Computed values

Hf₃O₈Sn (#2) by DFT (r2SCAN) → E_form -3.28 eV/atom
K2AuCuTe2 (C2/m) by PET-OMat-S+D3(BJ) (machine-learned potential) → E_form -0.53 eV/atom
gold difluoride (#71) by r²SCAN+rVV10 → E_form -0.92 eV/atom
Co₅RhZr₆ (#65) by DFT (r2SCAN) → E_form -0.40 eV/atom